Crystal; Space group; Method; Long-wavelength limit of the optical refractive index n_∞; Electronic contribution to the dielectric constant; Real part of the complex refractive index at 589 nm; Zero-frequency electronic birefringence Δn(0); Optical anisotropy Δn (589 nm); Abbe number
C20H28N2O10; P-1; r2SCAN+rVV10 shifted to the HSE06 gap; 1.72; 2.95; 1.76; 0.364; 0.418; 23